Ge1 Ni4 Si3 (space group Pm) / r²SCAN / ρ: 6.62 g/cm^3 / decomposition energy ΔE_d (compound minus competing phases): 23 meV/atom / Fermi-level density of states: 0.26 per eV per atom
Lu2O3 (space group Pnma) / r²SCAN / ρ: 10.08 g/cm^3 / decomposition energy ΔE_d (compound minus competing phases): 108 meV/atom / cohesive energy per atom: 7.19 eV atom⁻¹ [measured: Lu2O3 (cubic, Ia-3): density 9.42 g/cm³ (293 K)]
N33 Sc7 Ta1 Ti22 W3 (space group P1) / r²SCAN / ρ: 6.38 g/cm^3 / cohesive energy per atom: 6.68 eV atom⁻¹ / Fermi-level density of states: 0.32 per eV per atom
a-Zr23.1Ba15.4O61.5 / r²SCAN+rVV10 (remark: a learned potential made the glass) / mass density: 5.32 g/cm^3
B4 Sc3 Se1 (space group P-6m2) / PBEsol / ρ: 4.47 g/cm^3 / decomposition energy ΔE_d (compound minus competing phases): 86 meV/atom / Fermi-level density of states: 0.39 per eV per atom
Au3 In4 Sn1 Sr2 (space group P-4m2) / r²SCAN / ρ: 8.68 g/cm^3
Cs2CuNbTe4 (space group C2) / r²SCAN / ρ: 4.75 g/cm^3 / decomposition energy ΔE_d (compound minus competing phases): -1 meV/atom / cohesive energy per atom: 3.44 eV atom⁻¹
N3 P1 Zn2 (space group Cmc2_1) / r²SCAN / ρ: 5.40 g/cm^3 / decomposition energy ΔE_d (compound minus competing phases): -202 meV/atom / cohesive energy per atom: 4.00 eV atom⁻¹
FeCo5Ga2 (space group I4/mmm) / r²SCAN / ρ: 8.78 g/cm^3 / decomposition energy ΔE_d (compound minus competing phases): 40 meV/atom / cohesive energy per atom: 4.38 eV atom⁻¹ / Fermi-level density of states: 0.37 per eV per atom
In1 O2 Sc2 (space group I4/mmm) / r²SCAN / ρ: 4.50 g/cm^3 / decomposition energy ΔE_d (compound minus competing phases): 150 meV/atom / cohesive energy per atom: 5.82 eV atom⁻¹ / Fermi-level density of states: 0.29 per eV per atom
a-AsSbSe (atomic ratio As:Sb:Se = 13:20:67) / a learned potential (remark: the network and its density may be an artifact of the potential) / mass density: 4.814 g/cm^3 / number density n: 33.319 atoms/nm³
Ir2 O6 Te1 (space group P4_2/mnm) / r²SCAN / ρ: 9.78 g/cm^3 / decomposition energy ΔE_d (compound minus competing phases): 136 meV/atom / cohesive energy per atom: 4.58 eV atom⁻¹ / Fermi-level density of states: 0.36 per eV per atom
Ag4 Eu1 Mg2 (space group I4/mmm) / PBEsol / ρ: 7.507 g/cm^3 / mean distance to the closest neighbouring atom: 2.808 Å / a-axis length: 7.087 Å / length of lattice vector c: 5.568 Å / average nearest-neighbor distance at the 20-coordinate Eu site: 3.495 Å
amorphous As34Si9Se39.9Te17.1 / a learned potential / mass density: 4.244 g/cm^3 / number density n: 31.426 atoms/nm³ / mean coordination number ⟨r⟩: 2.539
monoclinic AgAsS2 / r²SCAN / ρ: 4.78 g/cm^3 / decomposition energy ΔE_d (compound minus competing phases): 11 meV/atom / cohesive energy per atom: 3.08 eV atom⁻¹ [measured: density 4.88 g/cm³ (smithite)]
K4HgMo3O12 (space group C2/c) / r²SCAN / ρ: 3.86 g/cm^3 / decomposition energy ΔE_d (compound minus competing phases): 21 meV/atom / cohesive energy per atom: 4.80 eV atom⁻¹